SrPdAl3 (I4mm); r2SCAN; mean net atomic charge of Sr from Bader analysis 1.34 e; mean net atomic charge of Pd from Bader analysis -2.59 e; mean net atomic charge of Al from Bader analysis 0.41 e
monoclinic zinc tin tantalum oxide (Zn2SnTa2O8) (C2/c); r2SCAN; mean net atomic charge of Zn from Bader analysis 1.35 e; mean net atomic charge of Sn from Bader analysis 1.57 e; mean net atomic charge of Ta from Bader analysis 2.97 e; mean net atomic charge of O from Bader analysis -1.28 e
tetragonal Ba2H2Po (I4/mmm); r2SCAN+rVV10; mean net atomic charge of Ba from Bader analysis 1.39 e; mean net atomic charge of H from Bader analysis -0.73 e; mean net atomic charge of Po from Bader analysis -1.33 e
CuAs2Cl (R3m); r2SCAN+rVV10; mean net atomic charge of Cu from Bader analysis 0.62 e; mean net atomic charge of As from Bader analysis 0.00 e; mean net atomic charge of Cl from Bader analysis -0.61 e
C14 WFe2; r2SCAN; mean net atomic charge of W from Bader analysis 0.23 e; mean net atomic charge of Fe from Bader analysis -0.11 e
rhombohedral lithium rhodium oxide (Li8RhO6) (R-3); r2SCAN; mean net atomic charge of Li from Bader analysis 0.88 e; mean net atomic charge of Rh from Bader analysis 1.52 e; mean net atomic charge of O from Bader analysis -1.42 e
orthorhombic Mg-Ag-In compound Mg2Ag5In2 (Amm2); r2SCAN; mean net atomic charge of Mg from Bader analysis 1.53 e; mean net atomic charge of Ag from Bader analysis -0.60 e; mean net atomic charge of In from Bader analysis -0.03 e
Rh4Cu15Au (P4/mmm); r2SCAN; mean net atomic charge of Rh from Bader analysis -0.38 e; mean net atomic charge of Cu from Bader analysis 0.14 e; mean net atomic charge of Au from Bader analysis -0.57 e
C30H38N4O6S2 (P-1); r2SCAN+rVV10; mean net atomic charge of C from Bader analysis 0.03 e; mean net atomic charge of H from Bader analysis 0.15 e; mean net atomic charge of O from Bader analysis -1.42 e; mean net atomic charge of N from Bader analysis -1.18 e; mean net atomic charge of S from Bader analysis 3.39 e
SrPdGa (Pbcm); r2SCAN; mean net atomic charge of Sr from Bader analysis 1.29 e; mean net atomic charge of Pd from Bader analysis -1.14 e; mean net atomic charge of Ga from Bader analysis -0.15 e
CuNbS3 (Pnma); r2SCAN; mean net atomic charge of Cu from Bader analysis 0.53 e; mean net atomic charge of Nb from Bader analysis 1.95 e; mean net atomic charge of S from Bader analysis -0.82 e
triclinic C12H16Cl2O3S (P-1); r2SCAN+rVV10; mean net atomic charge of C from Bader analysis 0.03 e; mean net atomic charge of H from Bader analysis 0.06 e; mean net atomic charge of O from Bader analysis -1.32 e; mean net atomic charge of S from Bader analysis 3.25 e; mean net atomic charge of Cl from Bader analysis -0.30 e